Computed values

Boltzmann equation in r2SCAN+U+rVV10 gives Ni2Mn3O8 (No. 186) (temperature: 300) (remark: without scattering by spins) a mean lattice thermal conductivity in r2SCAN+U with dispersion forces at 300 K of 10.23 W/(m K), a lattice thermal conductivity in its worst direction at 300 K by the Boltzmann equation in r2SCAN+U of 5.26 W/(m K) and a ratio of the best direction's lattice thermal conductivity to the worst's at 300 K by the Boltzmann equation in r2SCAN+U of 2.42.